Crystal, Symmetry, Method, Result
InAgSbSe4, Imma, r2SCAN+rVV10, Ag 4d PDOS per atom integrated over occupied states 9.8; centroid of the occupied Ag 4d PDOS (E_F = 0) -3.76 eV; In 5s PDOS per atom integrated over occupied states 1.0; centroid of the occupied In 5s PDOS (E_F = 0) -6.35 eV; In 5p PDOS per atom integrated over occupied states 1.6; Sb 5s PDOS per atom integrated over occupied states 1.8
IrLa2, P-3m1, r2SCAN+rVV10, La 5d PDOS per atom integrated over occupied states 2.0; centroid of the occupied La 5d PDOS (E_F = 0) -2.19 eV; La 4f PDOS per atom integrated over occupied states 0.2; centroid of the occupied La 4f PDOS (E_F = 0) -2.44 eV; Ir 5d PDOS per atom integrated over occupied states 8.0; centroid of the occupied Ir 5d PDOS (E_F = 0) -2.86 eV
GaCoSc, C2/m, r2SCAN, Sc 3d PDOS per atom integrated over occupied states 1.8; centroid of the occupied Sc 3d PDOS (E_F = 0) -1.95 eV; Co 3d PDOS per atom integrated over occupied states 7.9; centroid of the occupied Co 3d PDOS (E_F = 0) -2.07 eV; Ga 4s PDOS per atom integrated over occupied states 1.2; centroid of the occupied Ga 4s PDOS (E_F = 0) -6.80 eV
BeNa2Te2, Ibam, r2SCAN+rVV10, Te 5s PDOS per atom integrated over occupied states 1.6; normalized first moment of the occupied Te 5s projected density of states about the VBM -10.20 eV; Te 5p PDOS per atom integrated over occupied states 4.8; normalized first moment of the occupied Te 5p projected density of states about the VBM -1.61 eV
Ti4PtS8, C2/m, r2SCAN, Pt 5d PDOS per atom integrated over occupied states 8.6; centroid of the occupied Pt 5d PDOS (E_F = 0) -3.89 eV; Ti 3d PDOS per atom integrated over occupied states 2.7; centroid of the occupied Ti 3d PDOS (E_F = 0) -3.40 eV; S 3p PDOS per atom integrated over occupied states 4.6; centroid of the occupied S 3p PDOS (E_F = 0) -3.94 eV
AlBaSi2, Pnma, r2SCAN, Ba 5p PDOS per atom integrated over occupied states 5.9; centroid of the occupied Ba 5p PDOS (E_F = 0) -13.94 eV; Al 3p PDOS per atom integrated over occupied states 2.1; centroid of the occupied Al 3p PDOS (E_F = 0) -4.83 eV; Si 3p PDOS per atom integrated over occupied states 3.3; centroid of the occupied Si 3p PDOS (E_F = 0) -3.20 eV
AgPoBr4, Cccm, r2SCAN+rVV10, Ag 4d PDOS per atom integrated over occupied states 9.9; centroid of the occupied Ag 4d PDOS (E_F = 0) -2.72 eV; Po 6p PDOS per atom integrated over occupied states 3.1; Br 4p PDOS per atom integrated over occupied states 5.4; centroid of the occupied Br 4p PDOS (E_F = 0) -3.09 eV
InMn4Ti5, P4/mmm, r2SCAN, Ti 3d PDOS per atom integrated over occupied states 2.9; centroid of the occupied Ti 3d PDOS (E_F = 0) -1.78 eV; Mn 3d PDOS per atom integrated over occupied states 5.9; centroid of the occupied Mn 3d PDOS (E_F = 0) -1.78 eV; In 5s PDOS per atom integrated over occupied states 1.1; centroid of the occupied In 5s PDOS (E_F = 0) -6.45 eV
Rb2ZnSbH, P21/m, r2SCAN+rVV10, Rb 4p PDOS per atom integrated over occupied states 6.0; normalized first moment of the occupied Rb 4p projected density of states about the VBM -11.69 eV; Zn 3d PDOS per atom integrated over occupied states 10; normalized first moment of the occupied Zn 3d projected density of states about the VBM -6.75 eV; Sb 5s PDOS per atom integrated over occupied states 1.8; normalized first moment of the occupied Sb 5s projected density of states about the VBM -7.98 eV
Ga2Rh2Ba, Fddd, r2SCAN, Ba 5p PDOS per atom integrated over occupied states 5.9; centroid of the occupied Ba 5p PDOS (E_F = 0) -13.44 eV; Rh 4d PDOS per atom integrated over occupied states 8.5; centroid of the occupied Rh 4d PDOS (E_F = 0) -2.26 eV; Ga 4s PDOS per atom integrated over occupied states 1.3; centroid of the occupied Ga 4s PDOS (E_F = 0) -6.47 eV
MnYS3, Pnma, r2SCAN, Y 4d PDOS per atom integrated over occupied states 1.7; Mn 3d PDOS per atom integrated over occupied states 5.2; centroid of the occupied Mn 3d PDOS (E_F = 0) -3.44 eV; S 3p PDOS per atom integrated over occupied states 4.8; centroid of the occupied S 3p PDOS (E_F = 0) -2.91 eV
Pt3RhSr2, R-3m, r2SCAN, Rh 4d PDOS per atom integrated over occupied states 8.6; centroid of the occupied Rh 4d PDOS (E_F = 0) -1.90 eV; Pt 5d PDOS per atom integrated over occupied states 9.2; centroid of the occupied Pt 5d PDOS (E_F = 0) -3.22 eV
RhSb3, Im-3, r2SCAN, Rh 4d PDOS per atom integrated over occupied states 8.4; centroid of the occupied Rh 4d PDOS (E_F = 0) -3.47 eV; Sb 5s PDOS per atom integrated over occupied states 1.7; centroid of the occupied Sb 5s PDOS (E_F = 0) -9.93 eV; Sb 5p PDOS per atom integrated over occupied states 3.2; centroid of the occupied Sb 5p PDOS (E_F = 0) -3.63 eV
W2InTlO8, C2/c, r2SCAN, Tl 6s PDOS per atom integrated over occupied states 1.9; normalized first moment of the occupied Tl 6s projected density of states about the VBM -2.06 eV; Tl 6p PDOS per atom integrated over occupied states 0.5; normalized first moment of the occupied Tl 6p projected density of states about the VBM -3.44 eV; In 5s PDOS per atom integrated over occupied states 0.5; normalized first moment of the occupied In 5s projected density of states about the VBM -6.02 eV
Au4RhMg5, P4/mmm, r2SCAN, Rh 4d PDOS per atom integrated over occupied states 8.9; centroid of the occupied Rh 4d PDOS (E_F = 0) -2.04 eV; Au 5d PDOS per atom integrated over occupied states 9.8; centroid of the occupied Au 5d PDOS (E_F = 0) -5.10 eV
IrCoY2, Fm-3m, r2SCAN, Y 4d PDOS per atom integrated over occupied states 2.2; centroid of the occupied Y 4d PDOS (E_F = 0) -2.30 eV; Co 3d PDOS per atom integrated over occupied states 7.8; centroid of the occupied Co 3d PDOS (E_F = 0) -1.77 eV; Ir 5d PDOS per atom integrated over occupied states 8.1; centroid of the occupied Ir 5d PDOS (E_F = 0) -2.57 eV
Ba8As2P3, Cmmm, r2SCAN+rVV10, Ba 5p PDOS per atom integrated over occupied states 6.0; centroid of the occupied Ba 5p PDOS (E_F = 0) -14.27 eV; As 4s PDOS per atom integrated over occupied states 1.8; centroid of the occupied As 4s PDOS (E_F = 0) -9.89 eV; As 4p PDOS per atom integrated over occupied states 4.9; centroid of the occupied As 4p PDOS (E_F = 0) -1.95 eV
CaBe2Ge2-type Pt2SrAs2, -, r2SCAN, Pt 5d PDOS per atom integrated over occupied states 9.0; centroid of the occupied Pt 5d PDOS (E_F = 0) -3.61 eV; As 4s PDOS per atom integrated over occupied states 1.7; centroid of the occupied As 4s PDOS (E_F = 0) -11.61 eV; As 4p PDOS per atom integrated over occupied states 3.7; centroid of the occupied As 4p PDOS (E_F = 0) -4.23 eV
ZnCu15, P4/mmm, r2SCAN, Cu 3d PDOS per atom integrated over occupied states 9.8; centroid of the occupied Cu 3d PDOS (E_F = 0) -3.08 eV; Zn 3d PDOS per atom integrated over occupied states 10; centroid of the occupied Zn 3d PDOS (E_F = 0) -7.74 eV
SrMg2As2O8, P-1, r2SCAN, As 4s PDOS per atom integrated over occupied states 0.5; normalized first moment of the occupied As 4s projected density of states about the VBM -7.90 eV; As 4p PDOS per atom integrated over occupied states 1.2; normalized first moment of the occupied As 4p projected density of states about the VBM -4.38 eV; O 2p PDOS per atom integrated over occupied states 5.1; normalized first moment of the occupied O 2p projected density of states about the VBM -2.09 eV
ZrBaSiO5, C2/c, r2SCAN, Ba 5p PDOS per atom integrated over occupied states 5.9; normalized first moment of the occupied Ba 5p projected density of states about the VBM -9.91 eV; Zr 4d PDOS per atom integrated over occupied states 1.8; normalized first moment of the occupied Zr 4d projected density of states about the VBM -2.80 eV; Si 3p PDOS per atom integrated over occupied states 0.9; normalized first moment of the occupied Si 3p projected density of states about the VBM -3.71 eV
C8H6EuNO8, P-1, r2SCAN+rVV10, N 2p PDOS per atom integrated over occupied states 2.6; normalized first moment of the occupied N 2p projected density of states about the VBM -6.85 eV; H 1s PDOS per atom integrated over occupied states 0.6; normalized first moment of the occupied H 1s projected density of states about the VBM -6.03 eV; Eu 5d PDOS per atom integrated over occupied states 1.1; normalized first moment of the occupied Eu 5d projected density of states about the VBM -4.18 eV
YCoSn2, Immm, r2SCAN, Sn 5p PDOS per atom integrated over occupied states 2.8; centroid of the occupied Sn 5p PDOS (E_F = 0) -2.98 eV
tetragonal double perovskite AuAgCs2Cl6, -, r2SCAN+rVV10, Cl 3p PDOS per atom integrated over occupied states 5.5; normalized first moment of the occupied Cl 3p projected density of states about the VBM -2.65 eV
AcHF4, Cmcm, r2SCAN, F 2p PDOS per atom integrated over occupied states 5.6; normalized first moment of the occupied F 2p projected density of states about the VBM -1.04 eV
FeNiZnF6, P4_2nm, r2SCAN+U, F 2p PDOS per atom integrated over occupied states 5.8; normalized first moment of the occupied F 2p projected density of states about the VBM -5.45 eV
Pd2MgBa2, C2/m, r2SCAN, Ba 5p PDOS per atom integrated over occupied states 6.0; centroid of the occupied Ba 5p PDOS (E_F = 0) -14.02 eV; Pd 4d PDOS per atom integrated over occupied states 9.7; centroid of the occupied Pd 4d PDOS (E_F = 0) -2.75 eV
CdHgKCl5, C2/c, r2SCAN+rVV10, K 3p PDOS per atom integrated over occupied states 6.0; normalized first moment of the occupied K 3p projected density of states about the VBM -11.44 eV; Hg 5d PDOS per atom integrated over occupied states 10; normalized first moment of the occupied Hg 5d projected density of states about the VBM -5.15 eV; Cd 4d PDOS per atom integrated over occupied states 10; normalized first moment of the occupied Cd 4d projected density of states about the VBM -6.57 eV
TlLiO, Pmmn, r2SCAN+rVV10, Tl 6s PDOS per atom integrated over occupied states 1.5; normalized first moment of the occupied Tl 6s projected density of states about the VBM -4.13 eV; Tl 6p PDOS per atom integrated over occupied states 1.0; normalized first moment of the occupied Tl 6p projected density of states about the VBM -2.68 eV; O 2p PDOS per atom integrated over occupied states 5.2; normalized first moment of the occupied O 2p projected density of states about the VBM -1.83 eV
AgPd2AuF8, P-1, r2SCAN+rVV10, Ag 4d PDOS per atom integrated over occupied states 9.5; normalized first moment of the occupied Ag 4d projected density of states about the VBM -2.63 eV; Pd 4d PDOS per atom integrated over occupied states 8.3; normalized first moment of the occupied Pd 4d projected density of states about the VBM -1.62 eV; Au 5d PDOS per atom integrated over occupied states 9.2; normalized first moment of the occupied Au 5d projected density of states about the VBM -2.70 eV
TiSc3, P6_3/mmc, r2SCAN, Sc 3d PDOS per atom integrated over occupied states 1.9; centroid of the occupied Sc 3d PDOS (E_F = 0) -0.88 eV; Ti 3d PDOS per atom integrated over occupied states 2.9; centroid of the occupied Ti 3d PDOS (E_F = 0) -0.82 eV
C9H11Cl3N2O5, P-1, r2SCAN+rVV10, N 2p PDOS per atom integrated over occupied states 2.9; normalized first moment of the occupied N 2p projected density of states about the VBM -7.19 eV; Cl 3p PDOS per atom integrated over occupied states 5.0; normalized first moment of the occupied Cl 3p projected density of states about the VBM -2.60 eV